DFT results

According to DFT (r2SCAN), CaNb₂S₄ [Pbcm] has a formation energy relative to the convex hull of 0.0 meV per atom, a cohesive energy E_c of 5.50 eV atom⁻¹ and a density of 4.19 g/cm3.

At the DFT (r2SCAN) level, MgTiIrAl [F4̄3m] shows a formation energy relative to the convex hull of 7 meV per atom, a cohesive energy E_c of 5.01 eV atom⁻¹, a density of 8.06 g/cm3 and a spin-orbit-corrected formation energy per atom of -0.724 eV atom⁻¹.

According to DFT (r2SCAN), KNdP4O12 [C2/c] (remark: 4f levels left out) has a formation energy relative to the convex hull of 0.0 meV per atom and a density of 3.37 g/cm3. Measurements on KNdP4O12 (monoclinic, P21) find a density of 3.38 g/cm³ (from lattice constants).

At the r²SCAN+U+rVV10 level, Cu₂NpBr₆ [P2₁/c] shows a formation energy relative to the convex hull of 0.0 meV per atom, a density of 5.38 g/cm3 and a spin-orbit-corrected formation energy per atom of -1.131 eV atom⁻¹.

At the DFT (r2SCAN) level, Rb₃DyHo₂O₆ [C2/m] (remark: 4f levels left out) shows a formation energy relative to the convex hull of 2 meV per atom and a density of 6.92 g/cm3.

At the DFT (r2SCAN) level, SrEu₂V₂O₈ [R3̄m] shows a formation energy relative to the convex hull of 12 meV per atom, a cohesive energy E_c of 6.06 eV atom⁻¹ and a density of 5.79 g/cm3.

At the r²SCAN+rVV10 level, SrGa₂I₄ [C2/m] shows a formation energy relative to the convex hull of 116 meV per atom, a cohesive energy E_c of 2.92 eV atom⁻¹, a density of 4.32 g/cm3 and a spin-orbit-corrected formation energy per atom of -0.930 eV atom⁻¹.

According to r²SCAN+rVV10, KNa2GdI6 [C2] has a formation energy relative to the convex hull of 21 meV per atom, a cohesive energy E_c of 3.17 eV atom⁻¹, a density of 3.97 g/cm3 and a spin-orbit-corrected formation energy per atom of -1.538 eV atom⁻¹.

According to r²SCAN+rVV10, Tl₃La₂ScTe₆ [C2/m] has a formation energy relative to the convex hull of 16 meV per atom, a cohesive energy E_c of 4.12 eV atom⁻¹, a density of 6.68 g/cm3 and a spin-orbit-corrected formation energy per atom of -1.186 eV atom⁻¹.

At the r²SCAN+rVV10 level, C₁₂H₂₀Ge₂O₂ [P2₁/c] shows a formation energy relative to the convex hull of 193 meV per atom, a cohesive energy E_c of 4.40 eV atom⁻¹ and a density of 1.57 g/cm3.

According to r²SCAN+rVV10, K₃SmTb₂Te₆ [C2/m] (remark: 4f levels left out) has a formation energy relative to the convex hull of 0.0 meV per atom, a density of 5.29 g/cm3 and a spin-orbit-corrected formation energy per atom of -1.652 eV atom⁻¹.

According to r²SCAN+rVV10, Cs2VTe2Se [C2/m] has a formation energy relative to the convex hull of 37 meV per atom, a cohesive energy E_c of 3.42 eV atom⁻¹, a density of 4.34 g/cm3 and a spin-orbit-corrected formation energy per atom of -1.051 eV atom⁻¹.

At the DFT (r2SCAN) level, Rb3Li2PuF9 [P-3m1] shows a formation energy relative to the convex hull of 69 meV per atom, a cohesive energy E_c of 4.41 eV atom⁻¹, a density of 4.76 g/cm3 and a spin-orbit-corrected formation energy per atom of -3.317 eV atom⁻¹.

According to DFT (r2SCAN), K₂Ce(PO₄)₂ [I4₁/amd] has a formation energy relative to the convex hull of 26 meV per atom, a cohesive energy E_c of 5.49 eV atom⁻¹ and a density of 3.25 g/cm3.

At the DFT (r2SCAN) level, ScGa(BO₃)₂ [R3̄] shows a formation energy relative to the convex hull of 0.0 meV per atom, a cohesive energy E_c of 6.44 eV atom⁻¹ and a density of 4.16 g/cm3.

At the DFT (r2SCAN) level, β-germanium(IV) nitride shows a formation energy relative to the convex hull of 0.0 meV per atom, a cohesive energy E_c of 4.56 eV atom⁻¹ and a density of 5.27 g/cm3. When Ge3N4 (hexagonal) is measured, the density is 5.25 g/cm³ (powder, 298 K).

According to DFT (r2SCAN), BaInF₅ [P2₁2₁2₁] has a formation energy relative to the convex hull of 36 meV per atom, a cohesive energy E_c of 4.68 eV atom⁻¹ and a density of 5.79 g/cm3.

According to DFT (r2SCAN), Lu₃(SeO₃)₄F [P6₃] has a formation energy relative to the convex hull of 0.0 meV per atom, a cohesive energy E_c of 5.08 eV atom⁻¹ and a density of 5.82 g/cm3.

At the DFT (r2SCAN) level, KLiSeO₃·2H₂O [P1] shows a formation energy relative to the convex hull of 7 meV per atom, a cohesive energy E_c of 3.72 eV atom⁻¹ and a density of 2.39 g/cm3.

According to DFT (r2SCAN), MnGa₂AlS₆ [C2/c] has a formation energy relative to the convex hull of 66 meV per atom, a cohesive energy E_c of 3.91 eV atom⁻¹ and a density of 3.59 g/cm3.

According to r²SCAN+U, NiPdF₅ [P1̄] has a formation energy relative to the convex hull of 83 meV per atom and a density of 4.63 g/cm3.

According to DFT (r2SCAN), Ag2ZnSiO4 [I-4] has a formation energy relative to the convex hull of 14 meV per atom, a cohesive energy E_c of 4.51 eV atom⁻¹ and a density of 6.00 g/cm3.

At the DFT (r2SCAN) level, Li4BiSc3S8 [R-3m] shows a formation energy relative to the convex hull of 21 meV per atom, a cohesive energy E_c of 4.48 eV atom⁻¹, a density of 3.45 g/cm3 and a spin-orbit-corrected formation energy per atom of -1.685 eV atom⁻¹.

According to r²SCAN+rVV10, K₃TlNp₂S₆ [C2/m] has a formation energy relative to the convex hull of 33 meV per atom, a cohesive energy E_c of 4.37 eV atom⁻¹, a density of 5.00 g/cm3 and a spin-orbit-corrected formation energy per atom of -1.569 eV atom⁻¹.